{"compound": "TlIn₂GaF₆", "space_group": "R-3, no. 148", "method": "DFT (r2SCAN)", "electron density of states mass [m_e]": 1.7, "effective density of conduction states at 300 K [per cm³]": 5.7e+19, "distance to the next conduction band [eV]": 0.78, "hole mass [m_e]": 1.9, "hole density of states mass [m_e]": 5.6, "effective density of valence states at 300 K [per cm³]": 3.3e+20}
{"compound": "YPuCl6", "space_group": "C2", "method": "r2SCAN+rVV10", "site moments (Pu) [μB]": 4.71}
{"compound": "beta-gallium(III) oxide", "space_group": "C2/m, no. 12", "system": "Sn substituting for Ga paired with an O self-interstitial", "method": "PBE0", "remark": "Sn_Ga–O_i(+1) is lower with its parts further apart", "transition level above valence band (+2/+1) [eV]": 1.47, "transition level above valence band (+1/-1) [eV]": 3.03}
{"compound": "Sr₂CoAl₂O₆", "space_group": "C2/m, no. 12", "method": "DFT (PBEsol)", "formation energy [eV/atom]": -2.29}
{"compound": "Y₂TaRu₃", "space_group": "Cmmm, no. 65", "method": "DFT (r2SCAN)", "elastic constant (C44) [GPa]": 56.4, "elastic constant (C55) [GPa]": 59.0, "elastic constant (C66) [GPa]": 105}
{"compound": "Ca₂Sb", "space_group": "I4/mmm, no. 139", "system": "C substituting for Sb, in the growth environment that most promotes this defect", "method": "r2SCAN+rVV10 with HSE06 band edges", "remark": "further charges may be stable", "formation energy with Fermi level in mid gap [eV]": 2.84}
{"compound": "Hf₂Ni₂Pd", "space_group": "P4/mbm, no. 127", "method": "DFT (r2SCAN)", "absorption of a small sphere in water (400 to 700 nm) [μm²/μm³]": 16, "absorption of a small sphere in water (700 to 1350 nm) [μm²/μm³]": 5.5}
{"compound": "MgMnAsO₆", "space_group": "P-31c, no. 163", "method": "r2SCAN+U", "elastic constant (C11) [GPa]": 329, "elastic constant (C12) [GPa]": 135, "elastic constant (C13) [GPa]": 83.6, "elastic constant (C33) [GPa]": 172, "elastic constant (C44) [GPa]": 49.2, "elastic constant (C15) [GPa]": -9.0}
{"compound": "La3MgAlTe7", "space_group": "P63", "method": "r2SCAN shifted to the HSE06 gap with spin–orbit coupling", "refractive index at 589 nm (across c)": 3.53, "refractive index at 589 nm (along c)": 3.54}
{"compound": "Cs2Rb5O2Cl3", "space_group": "I4/mmm", "method": "r2SCAN+rVV10", "energy above hull [meV/atom]": 36, "cohesive energy [eV/atom]": 2.98, "density [g/cm³]": 3.46}
{"compound": "Rb₂PtBrCl₃", "space_group": "Amm2, no. 38", "method": "r2SCAN+rVV10", "shear modulus [GPa]": 9.0, "Young's modulus [GPa]": 22.4, "Poisson ratio": 0.25, "density [g/cm³]": 4.07, "hydrostatic bulk modulus [GPa]": 15.1, "universal anisotropy index": 0.26}
{"compound": "Y5Co3", "space_group": "I4/mcm", "method": "DFT (r2SCAN)", "resistivity times mean free path along worst axis [×10⁻¹⁶ Ω m²]": 35.1, "spin polarisation of current [%]": -7}
{"compound": "LuAgSe₂", "space_group": "P2₁2₁2₁, no. 19", "system": "at T = 300 K", "method": "DFT (r2SCAN)", "lattice thermal conductivity within one 100 nm grain (a) [W/(m K)]": 0.62, "lattice thermal conductivity within one 100 nm grain (b) [W/(m K)]": 0.61, "lattice thermal conductivity within one 100 nm grain (c) [W/(m K)]": 0.72}
{"compound": "Ca₅Au₂Bi", "space_group": "I4/mcm, no. 140", "method": "DFT (r2SCAN)", "elastic constant (C11) [GPa]": 64.7, "elastic constant (C12) [GPa]": 23.3, "elastic constant (C13) [GPa]": 28.9, "elastic constant (C33) [GPa]": 44.1, "elastic constant (C44) [GPa]": 22.2, "elastic constant (C66) [GPa]": 19.7}
{"compound": "Hf₄BN₂", "space_group": "R-3m, no. 166", "method": "the RPA on the volume (on r2SCAN's orbitals)", "volume by the RPA [Å³ per atom]": 13.81}
{"compound": "Te-Sb-As-Ge glass (26 at.% Sb, 23 at.% As and 21 at.% Ge, balance Te)", "method": "r2SCAN with HSE06's shift", "remark": "a learned potential made the glass", "refractive index at 1550 nm": 5.128}
{"compound": "cubic KClO4", "space_group": "F-43m", "method": "DFT (r2SCAN)", "mean electronic permittivity": 2.04}
{"compound": "Rb₂N₂F", "space_group": "C2/m, no. 12", "method": "DFT (r2SCAN)", "cohesive energy [eV/atom]": 3.63, "density [g/cm³]": 3.31}
{"compound": "Ta₆C₅", "space_group": "C2/m, no. 12", "method": "optB86b-vdW", "remark": "doubtful: it includes the strain energy of another functional's geometry", "formation energy [eV/atom]": -0.71}
{"compound": "Li₈AsCl₅", "space_group": "C2/m, no. 12", "method": "r2SCAN+rVV10", "volume [Å³/atom]": 19.7}
{"compound": "LiZr₂S₃", "space_group": "P6₃22, no. 182", "method": "DFT (r2SCAN)", "density [g/cm³]": 4.56, "energy above competing phases [meV/atom]": 20, "cohesive energy [eV/atom]": 5.41, "states at Fermi level [per eV per atom]": 0.06}
{"compound": "InGaZnO₄ glass", "system": "vacant In site", "method": "hybrid DFT (HSE06)", "remark": "this method failed its lab check; a learned potential made the glass", "standard deviation over sites of the transition level above valence band (-1/-2) [eV]": 0.27, "standard deviation over sites of the transition level above valence band (-2/-3) [eV]": 0.15, "standard deviation over sites of the transition level above valence band (-1/-3) [eV]": 0.16}
{"compound": "Zr₅Al₂Sb", "space_group": "I4/mcm, no. 140", "method": "DFT (r2SCAN)", "electrons per atom (filled shells, Zr 4d)": 3.1, "band centre from the Fermi level (filled shells, Zr 4d) [eV]": -1.31, "electrons per atom (filled shells, Al 3p)": 2.3, "band centre from the Fermi level (filled shells, Al 3p) [eV]": -1.88, "electrons per atom (filled shells, Sb 5s)": 1.4, "band centre from the Fermi level (filled shells, Sb 5s) [eV]": -10.15}
{"compound": "SrNiF₅", "space_group": "C2/c, no. 15", "method": "r2SCAN+U and HSE06", "strongest infrared line [cm-1]": 639, "strongest infrared line's intensity [km/mol]": 515, "total infrared intensity [km/mol]": 1721, "highest polar longitudinal frequency [cm-1]": 718}
{"compound": "Mg2Au4Al3", "space_group": "Cmce", "method": "DFT (r2SCAN)", "interband ε2 (0.5 eV)": 122, "interband ε2 (0.75 eV)": 73, "interband ε2 (1 eV)": 43, "interband ε2 (1.25 eV)": 29, "interband ε2 (1.5 eV)": 20, "interband ε2 (2 eV)": 14}
{"compound": "SrVAsO₆", "space_group": "P-31c, no. 163", "system": "electrons as charge carriers", "method": "r2SCAN with spin–orbit coupling", "Seebeck coefficient at 300 K (doping 1e+18 per cm³) [μV/K]": -607, "Seebeck coefficient at 300 K (doping 1e+19 per cm³) [μV/K]": -409, "Seebeck coefficient at 300 K (doping 1e+20 per cm³) [μV/K]": -215, "Seebeck coefficient at 300 K (doping 1e+21 per cm³) [μV/K]": -48}
{"compound": "perovskite YGaO3", "space_group": "Pnma", "method": "DFT (r2SCAN)", "distance to the next valence band [eV]": 0.00}
{"compound": "Hf₂ON₂", "space_group": "P1, no. 1", "method": "DFT (r2SCAN)", "energy above hull [meV/atom]": 6, "cohesive energy [eV/atom]": 7.49, "density [g/cm³]": 10.5, "formation energy with spin-orbit coupling [eV/atom]": -2.460}
{"compound": "Cs₂SnAs₂", "space_group": "Ibam, no. 72", "method": "r2SCAN and r2SCAN+rVV10", "static dielectric constant": 10.2}
{"compound": "RbKHgO₂", "space_group": "I4mm, no. 107", "method": "DFT (r2SCAN)", "volume [Å³/atom]": 22.9}
{"compound": "tungsten digermanide", "space_group": "I4/mmm, no. 139", "system": "Ni substituting for Ge, with 25% nickel", "method": "DFT (r2SCAN)", "density of states within about 0.4 eV of the Fermi level [states/eV per atom]": 0.810}
{"compound": "Sr2NiBr6", "space_group": "P21/c", "method": "hybrid DFT (HSE06)", "calculated band gap [eV]": 3.71}